Hg3Se2Br2 (C2/m)
functional: AM05
cell volume V (56 atoms): 1715 Å³

TaTiGe (Pmmn)
functional: PBEsol
cell volume (Z = 2): 99.87 Å³

Nb₂EuSi₂C (P4/mmm)
functional: r2SCAN
unit cell volume: 105.2 Å³
number of atoms in the cell: 6
volume per atom: 17.53 Å³

Ni5TlP (P4/mmm)
functional: HSE12s+SOC
unit cell volume: 85.68 Å³
number of formula units Z: 1

PdTa₂S₆ (C2/m)
functional: r²SCAN+rVV10
cell volume V: 351.0 Å³
number of atoms in the cell: 18

Zr4WSi5 (R-3m)
functional: MACE-MPA-0 (machine-learned potential)
unit cell volume (hexagonal axes, 30 atoms): 560.4 Å³
volume per atom: 18.68 Å³

Al₆P₅As (C2)
functional: r2SCAN
cell volume V (Z = 2): 502.1 Å³
volume per atom: 20.92 Å³

HfZr (P-6m2)
functional: LDA
unit cell volume (2 atoms): 42.61 Å³

PbHgSeTe (R3m)
functional: PBE
conventional cell volume (hexagonal axes, Z = 3): 363.6 Å³

Rb2AuBi (Cmcm)
functional: PET-OMat-S (machine-learned potential)
unit cell volume (16 atoms): 664.6 Å³

Sc(AsF6)F2 (P21/c)
functional: r²SCAN+rVV10
unit cell volume: 585.2 Å³
number of atoms in the cell: 40
volume per atom: 14.63 Å³

strontium disilicide (P4₂/mmc)
functional: r2SCAN
cell volume (12 atoms): 275.5 Å³

AgLiSc₂Te₄ (Ima2)
functional: HSE06
cell volume (Z = 4): 853.1 Å³

Ti₃W₆AlTa₂ (Imm2)
functional: PBEsol
unit cell volume: 383.2 Å³
number of atoms in the cell: 24

WMo3 (P4/mmm)
functional: PBEsol
volume of the conventional unit cell: 61.67 Å³
number of atoms in the cell: 4

Ag₃PdZn (Cm)
functional: PBEsol
volume of the unit cell: 468.1 Å³
number of atoms in the cell: 30

NbMg₂N₃ (Ccc2)
functional: r2SCAN
unit cell volume (48 atoms): 730.6 Å³

Ba2Al2I (P63/mmc)
functional: r2SCAN
cell volume: 367.2 Å³
number of formula units Z: 2

SnF4 (P2/c)
functional: PET-OMat-S+D3(BJ) (machine-learned potential)
conventional cell volume: 144.7 Å³
number of atoms in the cell: 10

In2Te (P4/nmm)
functional: r²SCAN+rVV10
cell volume (6 atoms): 175.0 Å³

In₂AuLiTe₄ (I-42m)
functional: r²SCAN+rVV10
unit cell volume (Z = 2): 519.0 Å³

tellurium disulfide (P-3m1)
functional: r²SCAN+rVV10
cell volume (3 atoms): 73.62 Å³

GeSi₅C₆ (P3m1)
functional: r2SCAN
conventional cell volume (12 atoms): 127.0 Å³
volume per atom: 10.59 Å³

NiMo₃Zr₂ (R-3m)
functional: rVV10
volume of the unit cell (hexagonal axes): 317.4 Å³
number of formula units Z: 3
volume per atom: 17.63 Å³